Calculated properties

| crystal | symmetry | theory | result |
|---|---|---|---|
| BaPd2InGe | No. 129 | r²SCAN | unit cell volume (10 atoms) 226.5 Å³; volume per atom 22.65 Å³ |
| TaAlPt3 | Cmcm | r²SCAN | volume of the unit cell 314.2 Å³; number of formula units Z 4; volume per atom 15.71 Å³ |
| rhombohedral As2Te3 | - | MACE-MPA-0+D3(BJ) (machine-learned potential) | unit cell volume (hexagonal axes, Z = 3) 401.6 Å³; volume per atom 26.77 Å³ |
| ordered Mg0.75Zn0.25O | No. 166 | PBEsol | unit cell volume (hexagonal axes) 226.6 Å³; number of atoms in the cell 24 |
| BeZnPb2As4 | No. 40 | PET-MAD-S 1.6 (machine-learned potential) | unit cell volume (32 atoms) 800.7 Å³ |
| Zr4BNS2 | No. 164 | PET-OMat-S (machine-learned potential) | conventional cell volume (Z = 1) 126.0 Å³; volume per atom 15.75 Å³ |
| CdGeZn2O4 | No. 10 | r²SCAN | cell volume V 91.41 Å³; number of formula units Z 1 |
| BeCaSSe | No. 156 | PBEsol | unit cell volume (Z = 1) 90.14 Å³; volume per atom 22.54 Å³ |
| CuMgAuO2 | Amm2 | r²SCAN | volume of the conventional unit cell (160 atoms) 1864 Å³ |
| Fe2RuB3 | No. 155 | HSE06 | cell volume V (hexagonal axes, Z = 3) 154.3 Å³ |
| TiHf4AlC2 | No. 187 | MACE-MPA-0 (machine-learned potential) | cell volume (8 atoms) 133.8 Å³ |
| Li5Zn2 | No. 166 | r²SCAN | volume of the unit cell (hexagonal axes) 335.3 Å³; number of atoms in the cell 21 |
| CaCuAuSn2 | P-1 | r²SCAN | conventional cell volume 455.9 Å³; number of atoms in the cell 20 |
| CdPbTeO6 | No. 149 | MACE-MPA-0 (machine-learned potential) | unit cell volume 127.1 Å³; number of atoms in the cell 9; volume per atom 14.12 Å³ |
| CaHN | No. 107 | OFR2 | cell volume (6 atoms) 68.94 Å³ |
| RhNb2O7 | No. 15 | r2SCAN+rVV10 | cell volume (40 atoms) 454.0 Å³ |
| NiY2SiO6 | No. 148 | PET-OMat-S (machine-learned potential) | volume of the conventional unit cell (hexagonal axes) 317.1 Å³; number of formula units Z 3; volume per atom 10.57 Å³ |
| KBiZrS4 | No. 51 | r2SCAN+rVV10 | conventional cell volume (14 atoms) 400.4 Å³; volume per atom 28.60 Å³ |
| Zn2GeSiN4 | No. 82 | PET-MAD-S 1.6 (machine-learned potential) | volume of the unit cell 172.1 Å³; number of formula units Z 2 |
| BaRuP | No. 129 | HSE06 | cell volume V 162.7 Å³; number of formula units Z 2; volume per atom 27.12 Å³ |
| IrCo7 | Fmmm | PBEsol | volume of the unit cell 352.6 Å³; number of formula units Z 4 |
| ordered Hf2NiAs0.75P0.25 | No. 8 | MACE-MPA-0 (machine-learned potential) | cell volume V 540.1 Å³; number of atoms in the cell 32 |
| α-MgH2 | No. 136 | PET-OMATPES (a learned potential that was trained on r2SCAN), at its own relaxed structure and not DFT's | volume of the conventional unit cell 60.30 Å³; number of formula units Z 2; volume per atom 10.05 Å³ |
| Ti8V4PdAu3 | No. 8 | PET-OMAD-S (machine-learned potential) | unit cell volume (32 atoms) 483.7 Å³ |
| AuGeSiP3 | No. 8 | optB88-vdW | conventional cell volume 248.0 Å³; number of formula units Z 2 |
| Y6PtAs2 | No. 189 | r²SCAN | conventional cell volume 227.9 Å³; number of formula units Z 1; volume per atom 25.32 Å³ |
| SrPdNiGa5 | No. 44 | PET-OMat-S (machine-learned potential) | unit-cell volume 297.6 Å³; number of formula units Z 2 |
| PrTh3Al8 | No. 59 | r²SCAN | unit cell volume (48 atoms) 1133 Å³ |
| NbMoAs3 | No. 8 | r²SCAN | volume of the conventional unit cell 364.8 Å³; number of atoms in the cell 20 |
| BiCl3 | Pm-3m | PBEsol | unit-cell volume 154.9 Å³; number of formula units Z 1 |
| PdZn8 | I4/mmm | r²SCAN | unit cell volume (18 atoms) 251.2 Å³; volume per atom 13.96 Å³ |
| TiWTe8 | P422 | PBEsol | unit cell volume 280.0 Å³; number of formula units Z 1 |